Calculated properties

When Cs3SbO3 (P213) is calculated with r²SCAN+rVV10 and r²SCAN, the vibrational frequency with the highest IR intensity is 599 cm^-1, the highest infrared intensity among the vibrational modes is 1177 km/mol, the total infrared intensity is 2511 km/mol and the wavenumber of the highest-lying longitudinal polar phonon is 672 cm^-1. When O on Sb's site in Ga4Sb3As (I-42m) (site 4d at 0 0.5 0.25, in the growth that favours it most) is calculated with r²SCAN+rVV10 with HSE06 band edges, the charge-state +1 formation energy (EF at the VB maximum) is 2.81 eV, the charge-state -1 formation energy (EF at the VB maximum) is 2.81 eV, the charge-state -2 formation energy (EF at the VB maximum) is 4.00 eV and the charge-state -3 formation energy (EF at the VB maximum) is 5.28 eV. We ran r²SCAN+rVV10 with HSE06 band edges on AlP(100) deposited on BaO(100) and found that its valence band offset of AlP with respect to BaO is 1.54 eV and its conduction band offset of AlP with respect to BaO is 0.577 eV. When interstitial C in Cu2HgSnTe4 (I-42m) is calculated with r²SCAN, against HSE06's band edges, the donor level below the CBM is 0.30 eV. When Mg2SeTe (P3m1, #156) is calculated with r2SCAN meta-GGA, the theoretical VBM–CBM gap is 2.40 eV. We ran HSE06 hybrid DFT on ZnZr6Sn (P-6m2, #187) and found that its theoretical VBM–CBM gap is 0.00 eV. When FeCoRh4Ga2 (P4/mmm, #123) is calculated with r2SCAN meta-GGA, the formation energy from the elements is -0.49 eV atom⁻¹. We ran r2SCAN meta-GGA on Sn6S2PoTe3 (C2/m, #12) and found that its optical reflectivity at a wavelength of 589 nm is 67.56 %, its index of refraction at 589 nm is 4.185, its k (589 nm) is 4.972, its index of refraction at 193 nm is 1.234 and its k (193 nm) is 1.507. When Rb4NaNp3S8 (R-3m, #166) is calculated with r²SCAN+rVV10, the average volume of rubidium atoms by Bader partitioning is 27.7 Å³, the average volume of sodium atoms by Bader partitioning is 9.2 Å³, the average volume of neptunium atoms by Bader partitioning is 20.1 Å³ and the average volume of sulfur atoms by Bader partitioning is 33.1 Å³. We ran r²SCAN+rVV10 on La3GeBi (Cmcm) and found that its inverse volume compressibility is 44.1 GPa. When Y8IrAg2 (C2/m, #12) is calculated with r2SCAN meta-GGA, the second-order elastic constant C46 is 6.0 GPa. We ran r2SCAN meta-GGA on the Cd 3d level in greenockite (CdS) (reference: cadmium, in space group 194) and found that its EB referred to the valence-band maximum (VBM) is 404.03 eV, its shift in binding energy is -1.17 eV, its core-level shift in the initial-state approximation is -2.34 eV and its final-state screening contribution to the chemical shift is 1.17 eV. When Nb on La's site in amorphous La2O3 (mean over sites) is calculated with HSE06 hybrid DFT (remark: this method missed its lab check; a learned potential made the glass; only 1 of 6 sites gave a value), the vertical (Franck–Condon) 0 → -1 transition level above the VBM is 4.68 eV and the vertical CTL (0 → -1) depth from the CBM is 0.24 eV. When Ca3Ga2Si3O12 garnet is calculated with r2SCAN meta-GGA, the K/G is 1.75, the speed of longitudinal sound waves is 8.35 km/s, the sound velocity vT (shear mode) is 4.76 km/s, the vm is 5.29 km/s, the T_Debye is 713 K and the minimum lattice contribution to the thermal conductivity is 2.0 W/(m·K). We ran r²SCAN+U on CeTiV2O6 (P1, #1) and found that its net spin moment is 0.00 μB per atom. When LiNbS2 (P-6m2, #187) is calculated with HSE06 hybrid DFT, the formation energy from the elements is -1.45 eV atom⁻¹. When the In0.125Al0.625Ga0.25As0.625Sb0.375/In0.125Ga0.875As0.625Sb0.375 heterojunction, (001) orientation, at the in-plane lattice constant of InP is calculated with HSE06 with spin–orbit coupling, the conduction band offset of In0.125Ga0.875As0.625Sb0.375 with respect to In0.125Al0.625Ga0.25As0.625Sb0.375 is -0.603 eV, the valence band offset of In0.125Al0.625Ga0.25As0.625Sb0.375 with respect to In0.125Ga0.875As0.625Sb0.375 is -0.281 eV, the theoretical energy gap of In0.125Al0.625Ga0.25As0.625Sb0.375 is 1.48 eV and the theoretical energy gap of In0.125Ga0.875As0.625Sb0.375 is 0.596 eV. When a missing oxygen atom in KNaNdTaO5 (P4/nmm, #129) (site 8j at 0.02 0.02 0.67, in the growth that favours it most) is calculated with r²SCAN with HSE06 band edges (remark: further charges may be stable), the midgap formation energy is -1.20 eV. When Ti2SeS3 (Pm, #6) is calculated with r²SCAN+rVV10, the bulk modulus is 40 GPa. We ran r2SCAN meta-GGA on WMoO6 (Pmn21, #31) and found that its r2SCAN high-frequency relative permittivity is 5.08. When Ag2CdSnTe3S (P1) is calculated with r²SCAN+rVV10, the volume per atom is 30.8 A^3/atom. We ran r2SCAN meta-GGA on YNiIrGe2 (P4/nmm, #129) and found that its N_4d(EF) of Y in states/(eV·Y atom) is 0.49, its N_3d(EF) of Ni in states/(eV·Ni atom) is 0.36, its N_5d(EF) of Ir in states/(eV·Ir atom) is 0.28, its N_4s(EF) of Ge in states/(eV·Ge atom) is 0.036 and its N_4p(EF) of Ge in states/(eV·Ge atom) is 0.20. When La3Ni4Cu2 (C2/m, #12) is calculated with r2SCAN meta-GGA, the volume-normalized absorption cross section of a small nanosphere in water (400–700 nm) is 14 μm²/μm³ and the volume-normalized absorption cross section of a small nanosphere in water (700–1350 nm) is 4.5 μm²/μm³. When Pm5Re2O12 (C2/m, #12) is calculated with r2SCAN meta-GGA, the electron effective mass for density of states calculations is 6.4 m_e, the conduction-band effective DOS at room temperature is 4.1e+20 per cm³, the separation between the lowest conduction band and the next one of the same spin is 0.56 eV, the hole effective mass mh* is 5.0 m_e, the DOS effective mass m*_DOS (holes) is 5.2 m_e and the effective density of states in the valence band at room temperature is 3e+20 per cm³. We ran r2SCAN meta-GGA on chalcopyrite BeSiN2 and found that its G-modulus is 188 GPa, its elastic modulus is 447 GPa, its Poisson's ratio is 0.19, its D_calc is 3.25 g/cm³, its inverse volume compressibility is 238 GPa and its universal elastic anisotropy index is 0.67. In the lab, BeSiN2 (wurtzite, P63mc) shows a density of 3.24 g/cm³ (X-ray density). When Li6Ni2CuN3 (R-3, #148) (u: 7.0, double counting: fixed, bands: r2scan, kelvin: 600) is calculated with r²SCAN+DMFT at 600 K with U = 7 eV and a fixed double counting, the minimum of the magnetic-ion character at the VBM and at the CBM (DMFT, 0 if gapless or if the gap is set by a wide band) is 0.00 %. When SrMg2Bi2 (P-3m1, #164) (at 300 K) is calculated with r²SCAN+rVV10, the lattice thermal conductivity κL is 5.7 W/(m·K), the monoisotopic lattice thermal conductivity is 5.7 W/(m·K), the lattice thermal conductivity κL for 100 nm grains is 3.6 W/(m·K), the lattice thermal diffusivity is 4.5 mm²/s, the volumetric heat capacity at constant volume is 1.26 MJ/(m³ K) and the anharmonic phonon linewidth as a percentage of phonon frequency (weighted by heat capacity) is 0.89. We ran r2SCAN meta-GGA on kukharenkoite-(La) (Ba2La(CO3)3F) (at 300 K) and found that its cubic anharmonicity of the forces at classical thermal amplitudes as a percentage of the harmonic term is 14. We ran r2SCAN meta-GGA on IrSn2 (Fm-3m, #225) and found that its G-modulus is 36 GPa and its elastic modulus is 99 GPa. We ran r²SCAN+rVV10 on YGe3(010) on top of NbPd3(001) and found that its closest atomic contact across the interface is 2.60 Å and its work function of YGe3 minus that of NbPd3 is 0.307 eV. When Cs2TeCl4I2 (I4/m, #87) is calculated with r2SCAN meta-GGA, the formation energy from the elements is -1.37 eV atom⁻¹. When the (110) face of MgCdSSe (P4/mmm, #123) (8.2 Å film) is calculated with HSE06 hybrid DFT, the theoretical minimum direct band gap is 1.705 eV.